DFT results

We ran r2SCAN on La3Sc5O12 (space group Ia-3d) and found that its field gradient Vzz (La) is 8.18 ×10²¹ V/m², its field gradient's asymmetry (La) is 0.80, its quadrupole coupling size (La) is 40.7 MHz, its highest NQR line (La) is 8.13 MHz, its field gradient Vzz (O) is -1.08 ×10²¹ V/m² and its field gradient's asymmetry (O) is 0.83.
We ran r2SCAN+rVV10 on CaMg5(CO3)(PO4)3(OH) (space group P-1, triclinic) and found that its field gradient Vzz (Ca) is -3.04 ×10²¹ V/m², its field gradient's asymmetry (Ca) is 0.75, its quadrupole coupling size (Ca) is 3.00 MHz, its highest NQR line (Ca) is 0.604 MHz, its field gradient Vzz (H) is 4.06 ×10²¹ V/m² and its field gradient's asymmetry (H) is 0.03.
We ran r2SCAN on Ca4Ni (space group Ibam, orthorhombic) and found that its field gradient Vzz (Ni) is 1.37 ×10²¹ V/m², its field gradient's asymmetry (Ni) is 0.01, its quadrupole coupling size (Ni) is 5.37 MHz and its highest NQR line (Ni) is 2.68 MHz.
When C14H20N2O10 (space group P-1, triclinic) is calculated with r2SCAN+rVV10, the field gradient Vzz (N) is -12.6 ×10²¹ V/m², the field gradient's asymmetry (N) is 0.05, the quadrupole coupling size (N) is 6.24 MHz and the highest NQR line (N) is 4.76 MHz.
We ran r2SCAN on Co2SnU2 (space group P4/mbm, tetragonal) and found that its field gradient Vzz (Co) is -5.17 ×10²¹ V/m², its field gradient's asymmetry (Co) is 1, its quadrupole coupling size (Co) is 52.5 MHz, its highest NQR line (Co) is 10.0 MHz, its field gradient Vzz (Sn) is 9.01 ×10²¹ V/m² and its field gradient's asymmetry (Sn) is 0.00.
We ran r2SCAN on CaMg2Pt (space group Pnma, orthorhombic) and found that its field gradient Vzz (Ca) is 3.41 ×10²¹ V/m², its field gradient's asymmetry (Ca) is 0.82, its quadrupole coupling size (Ca) is 3.36 MHz, its highest NQR line (Ca) is 0.669 MHz, its field gradient Vzz (Mg) is 2.32 ×10²¹ V/m² and its field gradient's asymmetry (Mg) is 0.73.
We ran r2SCAN on LaMg3Sc2 (space group P4/mmm, tetragonal) and found that its field gradient Vzz (La) is -14.2 ×10²¹ V/m², its field gradient's asymmetry (La) is 0.00, its quadrupole coupling size (La) is 70.9 MHz, its highest NQR line (La) is 15.2 MHz, its field gradient Vzz (Sc) is 0.71 ×10²¹ V/m² and its field gradient's asymmetry (Sc) is 0.00.
When Rb2GeTeSeS (space group C2/m) is calculated with r2SCAN+rVV10, the field gradient Vzz (Se) is 38.3 ×10²¹ V/m², the field gradient's asymmetry (Se) is 0.12, the field gradient Vzz (S) is -15.0 ×10²¹ V/m², the field gradient's asymmetry (S) is 0.43, the quadrupole coupling size (S) is 25.1 MHz and the highest NQR line (S) is 12.9 MHz.
When BiLaSb2 (space group P4/mmm, tetragonal) is calculated with r2SCAN+rVV10, the field gradient Vzz (La) is -3.94 ×10²¹ V/m², the field gradient's asymmetry (La) is 0.00, the quadrupole coupling size (La) is 19.6 MHz, the highest NQR line (La) is 4.20 MHz, the field gradient Vzz (Bi) is 36.8 ×10²¹ V/m² and the field gradient's asymmetry (Bi) is 0.00.
We ran r2SCAN on Au2NiTi (space group Pmmn, orthorhombic) and found that its field gradient Vzz (Ti) is -1.34 ×10²¹ V/m², its field gradient's asymmetry (Ti) is 0.68, its quadrupole coupling size (Ti) is 8.00 MHz, its highest NQR line (Ti) is 1.63 MHz, its field gradient Vzz (Ni) is 3.44 ×10²¹ V/m² and its field gradient's asymmetry (Ni) is 0.52.
When C3H5BrN2O (space group P21/c, monoclinic) is calculated with r2SCAN+rVV10, the field gradient Vzz (O) is 25.8 ×10²¹ V/m², the field gradient's asymmetry (O) is 0.73, the quadrupole coupling size (O) is 16.0 MHz, the highest NQR line (O) is 4.42 MHz, the field gradient Vzz (Br) is 9.51 ×10²¹ V/m² and the field gradient's asymmetry (Br) is 0.36.
We ran r2SCAN on BaCu (space group Pnma, orthorhombic) and found that its field gradient Vzz (Ba) is -8.87 ×10²¹ V/m², its field gradient's asymmetry (Ba) is 0.89, its quadrupole coupling size (Ba) is 50.6 MHz, its highest NQR line (Ba) is 28.4 MHz, its field gradient Vzz (Cu) is -4.54 ×10²¹ V/m² and its field gradient's asymmetry (Cu) is 0.75.
We ran r2SCAN+rVV10 on Ga2Se2Te (space group Cc, monoclinic) and found that its field gradient Vzz (Te) is -52.1 ×10²¹ V/m² and its field gradient's asymmetry (Te) is 0.41.
When delta-NOTa is calculated with r2SCAN, the field gradient Vzz (Ta) is 21.2 ×10²¹ V/m², the field gradient's asymmetry (Ta) is 0.22, the quadrupole coupling size (Ta) is 1627 MHz, the highest NQR line (Ta) is 347 MHz, the field gradient Vzz (O) is -1.72 ×10²¹ V/m² and the field gradient's asymmetry (O) is 0.74.
When InPd3Zr8 (space group P4/mmm, tetragonal) is calculated with r2SCAN, the field gradient Vzz (In) is -5.87 ×10²¹ V/m², the field gradient's asymmetry (In) is 0.00, the quadrupole coupling size (In) is 110 MHz and the highest NQR line (In) is 18.3 MHz.
We ran r2SCAN on Na3Cr2H9 (space group P-3m1) and found that its field gradient Vzz (Cr) is -0.34 ×10²¹ V/m², its field gradient's asymmetry (Cr) is 0.00, its quadrupole coupling size (Cr) is 1.24 MHz and its highest NQR line (Cr) is 0.621 MHz.
We ran r2SCAN on Ba2O6SeYb (space group Fm-3m, cubic) and found that its field gradient Vzz (Ba) is -1.56 ×10²¹ V/m², its field gradient's asymmetry (Ba) is 0.08, its quadrupole coupling size (Ba) is 8.89 MHz, its highest NQR line (Ba) is 4.45 MHz, its field gradient Vzz (Se) is -0.47 ×10²¹ V/m² and its field gradient's asymmetry (Se) is 0.09.
When SrFeF4 (space group I4/mcm) is calculated with r2SCAN+U, the field gradient Vzz (F) is 4.63 ×10²¹ V/m² and the field gradient's asymmetry (F) is 0.49.
We ran r2SCAN on LaAuGaAl2 (space group Imm2) and found that its field gradient Vzz (La) is 6.93 ×10²¹ V/m², its field gradient's asymmetry (La) is 0.06, its quadrupole coupling size (La) is 34.5 MHz, its highest NQR line (La) is 7.40 MHz, its field gradient Vzz (Ga) is -5.25 ×10²¹ V/m² and its field gradient's asymmetry (Ga) is 0.86.
We ran r2SCAN+rVV10 on AsBrF6Hg (space group P1, triclinic) and found that its field gradient Vzz (As) is -1.84 ×10²¹ V/m², its field gradient's asymmetry (As) is 0.38, its quadrupole coupling size (As) is 13.9 MHz, its highest NQR line (As) is 7.10 MHz, its field gradient Vzz (Br) is 50.4 ×10²¹ V/m² and its field gradient's asymmetry (Br) is 0.84.
When Ti3Ta2Al2 (space group R-3m) is calculated with r2SCAN, the field gradient Vzz (Ta) is -2.79 ×10²¹ V/m², the field gradient's asymmetry (Ta) is 0.00, the quadrupole coupling size (Ta) is 214 MHz, the highest NQR line (Ta) is 45.9 MHz, the field gradient Vzz (Al) is 0.54 ×10²¹ V/m² and the field gradient's asymmetry (Al) is 0.00.
We ran r2SCAN on Ag3IF2 (space group C2/m) and found that its field gradient Vzz (I) is 11.2 ×10²¹ V/m², its field gradient's asymmetry (I) is 0.31, its quadrupole coupling size (I) is 186 MHz and its highest NQR line (I) is 54.7 MHz.
When C5H9Br4FeN2 (space group P21) is calculated with r2SCAN+rVV10, the field gradient Vzz (Fe) is 0.91 ×10²¹ V/m² and the field gradient's asymmetry (Fe) is 0.09.
When L12 CrPd3 is calculated with r2SCAN, the field gradient Vzz (Cr) is 0.00 ×10²¹ V/m², the field gradient Vzz (Pd) is -3.97 ×10²¹ V/m², the field gradient's asymmetry (Pd) is 0.00, the quadrupole coupling size (Pd) is 63.3 MHz and the highest NQR line (Pd) is 19.0 MHz.
We ran r2SCAN on Pt3GaSi2 (space group P21/m) and found that its field gradient Vzz (Ga) is -6.47 ×10²¹ V/m², its field gradient's asymmetry (Ga) is 0.45, its quadrupole coupling size (Ga) is 26.7 MHz and its highest NQR line (Ga) is 13.8 MHz.
When F9KS2 (space group P-1, triclinic) is calculated with r2SCAN+rVV10, the field gradient Vzz (K) is 0.89 ×10²¹ V/m², the field gradient's asymmetry (K) is 0.97, the quadrupole coupling size (K) is 1.30 MHz and the highest NQR line (K) is 0.747 MHz.
When Ru2Te2Y5 (space group Cmce, orthorhombic) is calculated with r2SCAN+rVV10, the field gradient Vzz (Ru) is 2.84 ×10²¹ V/m², the field gradient's asymmetry (Ru) is 0.22, the quadrupole coupling size (Ru) is 31.6 MHz, the highest NQR line (Ru) is 9.38 MHz, the field gradient Vzz (Te) is 6.84 ×10²¹ V/m² and the field gradient's asymmetry (Te) is 0.54.
When GeNdSi (space group Imma, orthorhombic) is calculated with r2SCAN, the field gradient Vzz (Ge) is -10.2 ×10²¹ V/m², the field gradient's asymmetry (Ge) is 0.49, the quadrupole coupling size (Ge) is 48.5 MHz, the highest NQR line (Ge) is 7.92 MHz, the field gradient Vzz (Si) is -2.36 ×10²¹ V/m² and the field gradient's asymmetry (Si) is 0.14.
We ran r2SCAN+rVV10 on the 119Sn Mössbauer spectrum of Rb2PuSnTe4 (space group P2/m) and found that its field gradient Vzz (Sn) is 2.45 ×10²¹ V/m².
When SrY2S4 (space group I-42d) is calculated with r2SCAN, the field gradient Vzz (Sr) is 3.79 ×10²¹ V/m², the field gradient's asymmetry (Sr) is 0.00, the quadrupole coupling size (Sr) is 28.0 MHz, the highest NQR line (Sr) is 4.66 MHz, the field gradient Vzz (Y) is 7.62 ×10²¹ V/m² and the field gradient's asymmetry (Y) is 0.43.
When AlGa2La8 (space group C2/m, monoclinic) is calculated with r2SCAN, the field gradient Vzz (Ga) is 7.12 ×10²¹ V/m², the field gradient's asymmetry (Ga) is 0.08, the quadrupole coupling size (Ga) is 29.4 MHz, the highest NQR line (Ga) is 14.7 MHz, the field gradient Vzz (Al) is 1.69 ×10²¹ V/m² and the field gradient's asymmetry (Al) is 0.15.
We ran r2SCAN+rVV10 on Cs2MnRhS4 (space group C2/c) and found that its field gradient Vzz (Cs) is 5.85 ×10²¹ V/m², its field gradient's asymmetry (Cs) is 0.59, its quadrupole coupling size (Cs) is 0.485 MHz, its highest NQR line (Cs) is 0.100 MHz, its field gradient Vzz (Mn) is 2.60 ×10²¹ V/m² and its field gradient's asymmetry (Mn) is 0.32.